CuSc₆S₅ (C2/m) by r²SCAN => real part of the dielectric constant at a wavelength of 633 nm -6.8, ε_2 at 633 nm 9.7